When Ag3In2 (P-3m1, no. 164) is calculated with DFT (r2SCAN), the unit cell volume (Z = 1) is 105.6 Å³. When PrIrGe (Pnma, no. 62) is calculated with DFT-PBEsol, the unit cell volume is 225.3 Å³, the number of atoms in the cell is 12 and the volume per atom is 18.78 Å³. When NiCu (P-6m2, no. 187) is calculated with DFT (LDA), the unit cell volume (Z = 1) is 20.77 Å³. We ran DFT (r2SCAN) on Na3B5O9 (P1, no. 1) and found that its volume of the unit cell is 175.6 Å³ and its number of atoms in the cell is 17.